Calculated properties

GW (G₀W₀@r²SCAN) gives Cd2Pb3S3Se2 (Imm2) (on the lattice of Cd2Hg3S3Se2) a calculated minimum direct band gap of 0.879 eV. HSE06 gives Ta2NaKO6 (Fm-3m) (biaxial ε_∥ = -1.5%, (001) plane) a calculated minimum direct band gap of 3.657 eV, a strain energy of 10.28 meV per atom and an avg. in-plane stress (+ = tension) of -8.762 GPa. r2SCAN predicts that Hf3MgNaN5 (Cm) has a mass per unit volume of 9.32 g cm⁻³ and a cohesive energy E_c of 6.20 eV per atom. r²SCAN with HSE06 band edges predicts that a Mg-site vacancy (V_Mg) in MgGeTeO6 (P-31c) (host decomposition products as atomic reservoirs) has a formation energy at the VBM for charge state +2 of 3.55 eV, a formation energy at the VBM for charge state -1 of 7.08 eV and a formation energy at the VBM for charge state -2 of 8.81 eV. r2SCAN predicts that YScUO6 (P-31c) has a ΔE_hull of 78 meV per atom, a cohesive energy E_c of 7.01 eV per atom, a mass per unit volume of 6.23 g cm⁻³ and a ΔH_f (incl. SOC) of -3.633 eV per atom. r²SCAN+rVV10 predicts that P-3m1 MgAl2C2(0001) on R-3 CaPdF6(01-12) has a work of interfacial separation of 2.88 J/m^2 and a minimum interfacial distance of 1.70 Å. r²SCAN+rVV10 gives NaTlRuBr6 (C2) a conduction-band effective mass 14° off the bc-plane normal of 9.0 mₑ, an electron effective mass at 14° from the c axis of 11 mₑ and a m_e*[010] of 12 mₑ. r²SCAN shifted to the HSE06 gap gives LuCuB5O10 (Ibam) a refractive index in the long-wavelength limit of 1.68, a high-frequency dielectric constant ε_∞ of 2.81, an optical constant n at 589 nm of 1.69, a double refraction at long wavelengths of 0.107, a birefringence value (Δn) at λ = 589 nm of 0.115 and an Abbe value of 71.